C12H9Cl2CuN3S (space group Cc)
functional: hybrid DFT (HSE06)
calculated direct gap Eg^dir: 1.95 eV